compound; space group; method; result
InGaAsSb; #25; LDA; "volume of the conventional unit cell 110.9 Å³; number of atoms in the cell 4"
Ca₃Mg₂Cu₂As₄; #164; LDA+SOC; "unit-cell volume 219.6 Å³; number of formula units Z 1"
MoGa₄; #229; r2SCAN; "unit cell volume 198.7 Å³; number of atoms in the cell 10"
Mg₂HfTiN₄; #10; LDA; "unit-cell volume 81.09 Å³; number of atoms in the cell 8; volume per atom 10.14 Å³"
Sr2CaZr3N6; C2/m; PBEsol; "unit-cell volume 332.6 Å³; number of formula units Z 2; volume per atom 13.86 Å³"
Rh₄Cd₃Sn; #229; r2SCAN; "conventional cell volume (Z = 2) 259.7 Å³; volume per atom 16.23 Å³"
AgSbSn₂; #123; PBEsol; "unit cell volume 94.79 Å³; number of atoms in the cell 4"
SrMn₂Si₂; #69; r2SCAN; unit cell volume (Z = 4) 392.2 Å³